Simulation summary

When pyrite-type NiSe2 is calculated with AM05, the magnetic moment is 0.00 μB/formula unit.
We ran r²SCAN+rVV10 on Cr2NiO4 in Fd-3m (remark: in its own antiferromagnetic order) and found that its magnetic moment is 0.00 μB/formula unit.
We ran r²SCAN+U on Ho3VO6 in R-3 (remark: 4f moments left out; the magnetic order is undecided) and found that its magnetic moment per formula unit is 0.00 μB.
We ran DFT-PBE on VAg4Cd in Cmc21 and found that its magnetic moment is 0.00 μB/formula unit.
We ran DFT-r2SCAN on In2AgLiPo4 in I-4 and found that its net moment per formula unit is 0.00 μB.
We ran rev-vdW-DF2 on Y2GeI2 in R-3m and found that its net moment per formula unit is 0.00 μB.
When Mn2Pt3Ni2 in Cm is calculated with DFT-PBEsol (remark: another spin order may be lower), the net magnetic moment is 8.35 μB/formula unit.
When VPt4Ag3 in R-3m is calculated with DFT-r2SCAN, the magnetic moment is 0.00 μB/formula unit.
We ran r²SCAN+rVV10 on In2Te3 in R3m and found that its total magnetic moment per formula unit is 0.00 μB.
We ran DFT-r2SCAN on GdSbSiO6 in P312 (remark: the magnetic order is undecided) and found that its magnetic moment is 7.00 μB per formula unit.
We ran DFT-r2SCAN on PbTb2N in P6_3/mmc (remark: 4f moments left out) and found that its magnetic moment per formula unit is 0.00 μB.
When Zn2Mn in P-62m is calculated with DFT-r2SCAN, the net magnetic moment is 0.00 μB per formula unit.
When CaTlK2Cl6 in P2_1/c is calculated with r²SCAN+rVV10, the total magnetization is 0.00 μB per formula unit.
We ran DFT-r2SCAN on Al2Zn3Ba in Cmcm and found that its net moment per formula unit is 0.00 μB.
When Fe2Pt in Cmmm is calculated with vdW-DF2, the magnetic moment is 5.84 μB per formula unit.
When SrPbTiSnS6 in P21/m is calculated with DFT-r2SCAN, the magnetic moment is 0.00 μB/formula unit.
We ran DFT-HSE06 on MnHfH6 in R-3m (remark: another spin order may be lower) and found that its net magnetic moment per f.u. is 0.99 μ_B.
We ran DFT-r2SCAN on Al7Co2Fe2 in I4/mmm (remark: the magnetic order is undecided) and found that its total spin moment is 0.00 μB/formula unit.
When WTiV2S8 in Pmm2 is calculated with PBEsol+SOC (remark: another spin order may be lower), the total spin moment is 1.32 μB per formula unit.
We ran DFT-r2SCAN on Li8TiAl7Si8 in F-43m and found that its net moment is 1.00 μB/formula unit.
We ran DFT-r2SCAN on FeGe in I4/mmm and found that its total magnetic moment is 2.4 μB per formula unit.
When HfBa4O6 in R-3c is calculated with DFT-PBEsol, the net magnetic moment is 0.00 μB/formula unit.
When VCl3 in R-3 is calculated with rVV10, the total spin moment is 2.0 μB/formula unit.
We ran DFT-r2SCAN on LiAsO3 in R3c and found that its net magnetic moment is 0.00 μB/formula unit.
When TaFeO4 in C2/m is calculated with LAK (remark: other calculations of this phase find no net moment), the total spin moment is 5.00 μB/formula unit.
We ran DFT-r2SCAN on Ba3Al7 in Cmcm and found that its total magnetic moment is 0.00 μB per formula unit.
When Ga4IrCoSc in P4/mmm is calculated with DFT-r2SCAN, the net magnetic moment per f.u. is 0.00 μ_B.
We ran optB86b-vdW on YLaLi6As4 in P-3m1 and found that its magnetic moment is 0.00 μB/formula unit.
When AlGaTi4N2 in P-6m2 is calculated with DFT-HSE06, the net magnetic moment is 0.00 μB per formula unit.
When CsAlSe2 in C2/c is calculated with DFT-r2SCAN, the magnetic moment is 0.00 μB per formula unit.
We ran DFT-r2SCAN on BiFe6Sc12 in Im-3 and found that its total magnetic moment per formula unit is 7.04 μB.
We ran DFT-PBEsol on Co8Ru in I4/mmm (remark: another spin order may be lower) and found that its net magnetic moment per f.u. is 12.39 μ_B.